Simulation summary

crystal & symmetry & theory & net spin moment [μ_B/atom] \\
\hline
F2 I2 Pb2 Xe1 & I4/mmm & r2SCAN+rVV10 & 0.00 \\
Bi1 Te1 Y1 & P4/nmm & optB86b-vdW & 0.00 \\
Ba1 Li1 O4 V1 & Cc & r2SCAN+rVV10 & 0.00 \\
Al2 Cu1 Sc1 & Cmcm & r²SCAN & 0.00 \\